Computed values

formula, space group, case, functional, remark, result
Sc3Zr3Al2, Pmmm, -, r2SCAN meta-GGA, -, average QTAIM atomic volume of Sc 13.8 Å³; average QTAIM atomic volume of Zr 23.4 Å³; average QTAIM atomic volume of Al 28.9 Å³
WSeS, P-3m1, -, r2SCAN + spin-orbit coupling, "The undoped crystal's own electrons and holes change the coefficient by 10 μV/K or more up to 10¹⁸ per cm³ at 600 K and up to 10¹⁹ at 900 K, and the second set's often at heavier doping and lower temperature too. Those values hang on the gap, and on giving electrons and holes the same relaxation time. r2SCAN usually makes a gap too narrow. HSE06 gives these bands a gap of 0.96 eV", S_undoped(600 K) -168 μV K⁻¹; S_undoped(900 K) -132 μV K⁻¹
Sr2Pd6Ge, Fm-3m, -, r2SCAN meta-GGA, -, density of electronic states at ε_F 0.35 per eV per atom
TiWInC, P-6m2, -, BLYP, -, DOS within ~0.2 eV of E_F 0.544 states/eV per atom
Sn2S3Te, P3m1, -3% uniaxial strain along [1-100], rev-vdW-DF2, -, DOS within ~0.2 eV of E_F 0.297 states/eV per atom; strain energy 4.083 meV atom⁻¹; uniaxial normal stress (compression negative) -1.800 GPa
ordered AgInSe1.5S0.5, C2, "indium-site vacancy, under the most favorable growth conditions for the defect", r2SCAN+rVV10 with HSE06 band edges, further charges may be stable, defect formation energy of the +3 charge state for E_F at the valence band edge 2.37 eV; defect formation energy of the +2 charge state for E_F at the valence band edge 2.21 eV; defect formation energy of the +1 charge state for E_F at the valence band edge 2.23 eV; defect formation energy of the -1 charge state for E_F at the valence band edge 2.78 eV; defect formation energy of the -2 charge state for E_F at the valence band edge 4.01 eV; defect formation energy of the -3 charge state for E_F at the valence band edge 4.90 eV
In3BP3As, R3m, -, DFT (PBEsol), -, DOS within ~0.2 eV of E_F 0.057 states/eV per atom
TlHgI, P4/nmm, -, r2SCAN meta-GGA, -, "E_g (r2SCAN, no SOC) 0.58 eV"
Rh2Pt, Pnma, -, r2SCAN meta-GGA, "metallic, and in good metals electrons carry most of the heat", ratio of bulk modulus to shear modulus 2.07; longitudinal acoustic velocity 5.44 km s⁻¹; speed of sound (transverse waves) 2.95 km s⁻¹; average sound velocity 3.29 km s⁻¹; characteristic Debye temperature Θ 404 K; minimum lattice contribution to the thermal conductivity 1.1 W/m·K
V6NS2, C2/m, -, HSE06 hybrid DFT, -, calculated band gap 0.0 eV
Ba4Ga2O7, P21/c, "interstitial gallium, under the most favorable growth conditions for the defect", r2SCAN with HSE06 band edges, -, defect formation energy of the +3 charge state for E_F at the valence band edge -5.79 eV; defect formation energy of the 0 charge state for E_F at the valence band edge 3.78 eV; defect formation energy of the -1 charge state for E_F at the valence band edge 7.25 eV; defect formation energy of the -2 charge state for E_F at the valence band edge 11.25 eV
NiAs-type IrSb, -, compare: mixture, DFT-LDA, -, V_0 (LDA) 18.96 A^3/atom; E_f (LDA) -0.174 eV/atom
LiAgF4, C2/c, -, r2SCAN shifted to the HSE06 gap, -, refractive index extrapolated to infinite wavelength 1.75; high-frequency dielectric constant 3.05; 589 nm refractive index 1.80; Δn(λ → ∞) 0.255; Δn(589 nm) 0.289; Abbe coefficient 18
HfIrSb, F-43m, keeping the TiIrSb lattice, PET-OMAD-S (machine-learned potential), -, lowest zone-centre optic mode frequency (negative when imaginary) 182.1 cm⁻¹
Sc6WO12, R-3, CB electrons, HSE06 + spin-orbit coupling, "The electrons are so heavy that they may hop rather than move in bands, which the calculation assumes", "Seebeck coefficient (1e+18 cm⁻³ doping, 900 K) -814 μV K⁻¹; Seebeck coefficient (1e+19 cm⁻³ doping, 900 K) -616 μV K⁻¹; Seebeck coefficient (1e+20 cm⁻³ doping, 900 K) -417 μV K⁻¹; Seebeck coefficient (1e+21 cm⁻³ doping, 900 K) -216 μV K⁻¹"
α-quartz SiO2, P3221, Mg on Si's site next to interstitial Li, HSE06 hybrid DFT, shallow levels aren't counted, most negative stable charge state -1 e